Computed values

* V<sub>5</sub>Al<sub>2</sub>C<sub>3</sub> (#166): r2SCAN meta-GGA phonon-limited resistivity at 300 K along the best direction 16.69 μΩ cm
* TbNiAl<sub>4</sub>Ge<sub>2</sub> (#166): r2SCAN meta-GGA phonon-limited resistivity at 300 K along the best direction 12.93 μΩ cm, ratio of the highest to the lowest resistivity by direction 1.93, phonon-limited resistivity at 77 K by Ziman's formula in r2SCAN 1.54 μΩ cm, rise of the phonon-limited resistivity with temperature at 300 K in r2SCAN 0.401 % per K, Drude lifetime of the electrons at 300 K in r2SCAN 26.1 fs, plasma energy in r2SCAN 3.49 eV
* Ti<sub>6</sub>O<sub>2</sub>N (#162): r2SCAN meta-GGA phonon-limited resistivity at 300 K along the best direction 80.11 μΩ cm